DFT results

According to r²SCAN, tetragonal AgCuCdSiSe4 [I-4] has a cell volume V (16 atoms) of 383.5 Å³.

At the MACE-MPA-0 (machine-learned potential) level, monoclinic Cs2SrZn2S4 (cesium strontium zinc sulfide) [C2/m] shows a cell volume V (18 atoms) of 521.9 Å³ and a volume per atom of 28.99 Å³.

At the GGA-PBEsol level, tetragonal LuNbS4 (lutetium niobium sulfide) [I41/a] shows a cell volume V (Z = 4) of 510.0 Å³.

According to HSE, orthorhombic VSi2 (vanadium silicide) [Fddd] has a cell volume V of 297.6 Å³ and a number of formula units Z of 8.

According to r²SCAN, cubic Mo3As (molybdenum arsenide) [Pm-3n] has a cell volume V (Z = 2) of 120.2 Å³.

According to GGA-PBE, monoclinic Ru2PtNi intermetallic [P2/m] has a cell volume V of 54.52 Å³ and a number of formula units Z of 1.

At the r²SCAN level, orthorhombic ordered Sr0.5Ca0.5PbO3 [Pmc21] shows a cell volume V of 284.5 Å³ and a number of atoms in the cell of 20.

According to GGA-PBE, rhombohedral Cu3TaSe3S [R3m] has a cell volume V (hexagonal axes, Z = 3) of 552.6 Å³.

According to HSE, trigonal MgBe2P2 (magnesium beryllium phosphide) [P-3m1] has a cell volume V (Z = 1) of 70.95 Å³.

According to HSE06+D3, TiRh3 [Pm-3m] has a cell volume V (Z = 1) of 52.84 Å³.

At the r²SCAN level, LaRu2P2 [I4/mmm] shows a cell volume V (10 atoms) of 177.7 Å³ and a volume per atom of 17.77 Å³.

At the r²SCAN+U level, monoclinic CuMg2IrO6 (copper magnesium iridium oxide) [P21/c] shows a cell volume V (Z = 2) of 207.4 Å³.

At the GGA-PBEsol level, orthorhombic ZrVW intermetallic [Imma] shows a cell volume V (12 atoms) of 204.6 Å³.

According to GGA-PBE, orthorhombic Ta2Nb2C3N [Cmm2] has a cell volume V of 183.0 Å³, a number of atoms in the cell of 16 and a volume per atom of 11.44 Å³.

At the r²SCAN level, tetragonal Ca2Au3InAl4 intermetallic [P-4m2] shows a cell volume V (Z = 1) of 207.4 Å³.

According to SevenNet-l3i5 (machine-learned potential), cubic V2InO4 (vanadium indium oxide) [Fd-3m] (remark: not the ground state) has a cell volume V (56 atoms) of 691.6 Å³.

According to MACE-MPA-0 (machine-learned potential), CaAgP [P63/mmc] has a cell volume V of 127.3 Å³ and a number of atoms in the cell of 6.

At the revPBE level, rhombohedral Au9Cd3Sn2Pb intermetallic [R3] shows a cell volume V (hexagonal axes, 45 atoms) of 1040 Å³.

According to r²SCAN+rVV10, cubic Pb3GeS4 [P213] has a cell volume V (64 atoms) of 1589 Å³ and a volume per atom of 24.83 Å³.

According to r²SCAN, tetragonal BiPaO4 (bismuth protactinium oxide) [I41/amd] has a cell volume V of 328.1 Å³ and a number of atoms in the cell of 24.

At the LDA level, cubic perovskite NaTaO3 shows a cell volume V of 59.74 Å³ and a number of formula units Z of 1.

At the PET-OMat-S (machine-learned potential) level, YHf2Nb [Pmm2] shows a cell volume V (Z = 1) of 92.24 Å³ and a volume per atom of 23.06 Å³.

According to HSEsol, cubic Ba2MnTeO6 [Fm-3m] (remark: not the ground state) has a cell volume V (Z = 4) of 539.2 Å³ and a volume per atom of 13.48 Å³.

According to r²SCAN, chalcopyrite CuGaTe2 [I-42d] has a cell volume V of 437.3 Å³ and a number of formula units Z of 4.

According to CHGNet 0.3.0 (machine-learned potential), rock-salt NaCl has a cell volume V of 184.8 Å³, a number of formula units Z of 4 and a volume per atom of 23.10 Å³.

At the r²SCAN level, orthorhombic PaCoAu intermetallic [Cmcm] shows a cell volume V of 217.9 Å³ and a number of formula units Z of 4.

At the r²SCAN+rVV10 level, tetragonal Ga2SbAs [I-42d] shows a cell volume V of 405.0 Å³ and a number of formula units Z of 4.

According to GGA-PBEsol, tetragonal Ti4MoIr3 intermetallic [P4/mmm] has a cell volume V (Z = 1) of 118.0 Å³ and a volume per atom of 14.76 Å³.

According to r²SCAN, monoclinic LiMgBO3 [C2/c] has a cell volume V of 453.6 Å³ and a number of formula units Z of 8.

According to r²SCAN+U, rhombohedral Co2CrSbO6 [R3] has a cell volume V (hexagonal axes) of 321.0 Å³ and a number of formula units Z of 3.

At the PET-OMat-S (machine-learned potential) level, Ta2TiNbB4 [P2/m] shows a cell volume V of 96.35 Å³ and a number of atoms in the cell of 8.

According to r²SCAN+rVV10, chalcopyrite AgInSe2 [I-42d] has a cell volume V (16 atoms) of 442.4 Å³ and a volume per atom of 27.65 Å³.